## rhombohedral In2Pr9As8 (R-3m, No. 166)
r²SCAN+rVV10 results
bulk modulus: 72 GPa

## ScHf3C3N (I4mm)
r2SCAN results
density: 10.68 g/cm³
cohesive energy: 7.62 eV/atom
states at Fermi level: 0.10 per eV per atom

## monoclinic Pb10SSeTe8 (C2/m, No. 12)
PET-OMat-S (machine-learned potential) results
bulk modulus: 38 GPa

## orthorhombic PtRh2La2Si3 (Amm2, No. 38)
r2SCAN results
states at the Fermi level: 0.42 per eV per atom

## Y2O3, Cl migration by the interstitial mechanism, bixbyite, charge +1
RPA+ on r²SCAN's orbitals results
remark: this method missed its lab check
migration barrier (in all three dimensions): 1.77 eV

## β-NiAs2, (100) facet, t_film = 9.5 Å
r2SCAN results
work function: 4.86 eV

## CaGa2Se4 (Fddd), interstitial Se, in the growth that favours it most
r²SCAN with HSE06 band edges results
formation energy with Fermi level in mid gap: 1.11 eV

## Tb on Ga2AsP(001)
r2SCAN results
interface energy: -3.96 J/m²

## rhombohedral Hg5S2Se2Te (R3m, No. 160)
PET-MAD-S 1.6 (machine-learned potential) results
lowest optical phonon at the zone centre (negative if imaginary): 16.65 cm⁻¹

## orthorhombic Ga9Ag2Mg3 (Immm, No. 71)
r2SCAN results
unscreened plasma energy of free electrons: 5.10 eV
least unscreened plasma energy over polarisations: 4.52 eV
lowest plasmon: 13.67 eV
plasmonic quality −ε1/ε2 at 633 nm: 0.50
sunlight absorbed by an opaque piece: 27 %
daylight through a 10 nm film: 10 %

## cubic ScBaO3 (Pm-3m, No. 221)
r2SCAN results
absorption of a small sphere in water (400 to 700 nm): 7.1 μm²/μm³
absorption of a small sphere in water (700 to 1350 nm): 30 μm²/μm³

## MgFe2B2 (I4/mmm)
LDA (VWN) results
remark: not the ground state
net moment: 0.42 μB/atom

## tetragonal WTi4Ge3 (I4/mcm, No. 140)
r2SCAN results
volume: 15.7 Å³/atom

## pseudobrookite-type Ta3N5 (011) covered by Ir (001)
r²SCAN+rVV10 with HSE06 band edges results
electron barrier: 0.48 eV

## orthorhombic TiBaCs2Se5 (P212121, No. 19)
rev-vdW-DF2 results
energy of formation: -1.36 eV/atom

## orthorhombic Sb2S3 (100)/tetragonal Cu2HgGeS4 (001) stack
r²SCAN+rVV10 results
work of separation: 0.32 J/m²
shortest distance across: 2.28 Å
interface dipole: -0.47 eV

## RbNaOs2O8 (C2/m)
r2SCAN results
electron density of states mass: 7.9 m_e
effective density of conduction states at 300 K: 5.6e+20 per cm³
distance to the next conduction band of its spin: 0.02 eV
hole mass: 32 m_e
hole density of states mass: 17 m_e
effective density of valence states at 300 K: 1.7e+21 per cm³

## hexagonal GaPtLa (P63/mmc, No. 194)
r2SCAN results
colour CIELAB (L*): 73
colour CIELAB (a*): 12
colour CIELAB (b*): 14
colour CIELAB (C*): 18

## hexagonal ScHTe (P-6m2, No. 187)
r2SCAN results
shear modulus: 57.0 GPa
Young's modulus: 138 GPa
Poisson ratio: 0.21
density: 5.75 g/cm³
hydrostatic bulk modulus: 80.4 GPa
universal anisotropy index: 0.10

## Ge3Si11 (R3m)
PBEsol results
lowest optical phonon at the zone centre (negative if imaginary): 51.91 cm⁻¹
mean lattice thermal conductivity at 300 K: 54.98 W/(m K)
lattice thermal conductivity across the c axis at 300 K: 60.96 W/(m K)
lattice thermal conductivity along the c axis at 300 K: 43.03 W/(m K)
mean lattice thermal conductivity at 300 K with a single isotope of each element: 61.02 W/(m K)

## orthorhombic Al2Cu2AgRh3 (Pmmm, No. 47)
AM05 results
density of states within about 0.2 eV of the Fermi level: 0.402 states/eV per atom

## hexagonal ReK3F8 (P63mc, No. 186)
r2SCAN results
theoretical band gap: 2.28 eV

## rhombohedral Al5AgNi (R3m, No. 160)
PET-OMat-S (machine-learned potential) results
shear modulus (Hill average): 29.81 GPa
Young's modulus (Hill average): 80.55 GPa
elastic constant C11: 128.0 GPa
elastic constant C12: 69.82 GPa
elastic constant C13: 68.56 GPa
elastic constant C33: 142.6 GPa

## rhombohedral Ba4SiGe7 (R3, No. 146)
PBEsol results
volume: 27.0 Å³/atom

## rhombohedral GaInZnO4 (R3m, No. 160), arsenic in an interstitial position
DD-RSH-CAM results
transition level above valence band (+3/+1): 3.55 eV
transition level below conduction band (+3/+1): 0.92 eV
transition level above valence band (+1/0): 4.44 eV
transition level below conduction band (+1/0): 0.03 eV

## CsClO2 (Cmcm)
HSE06 results
theoretical band gap: 4.16 eV

## Zr6Ga2B (P-62m)
r2SCAN results
net moment: 0.00 μB/atom

## rhombohedral ScLa4Te5 (R-3m, No. 166)
r²SCAN+rVV10 results
band centre from the Fermi level (filled shells, Te 5s): -12.34 eV
electrons per atom (filled shells, Te 5p): 4.4
band centre from the Fermi level (filled shells, Te 5p): -4.09 eV

## monoclinic AgBiO5As (C2/c, No. 15)
HSE06 results
theoretical band gap with spin-orbit coupling: 0.00 eV

## orthorhombic SnAu5Ba6 (Immm, No. 71)
r2SCAN results
permittivity at 633 nm (ε1): -3.3
permittivity at 633 nm (ε2): 6.8

## cubic PtTiSi (F-43m, No. 216)
r2SCAN results
electron Frohlich coupling: 0.222
electron polaron binding: 8.1 meV
electron polaron mass: 0.58 m_e
hole Frohlich coupling: 0.369
hole polaron binding: 14 meV
mean longitudinal polar phonon: 37 meV

## KAgC2N2 (R-3m), -2% uniaxial strain along [1-100]
AM05 results
remark: doubtful
mean electron mass: 0.84 m_e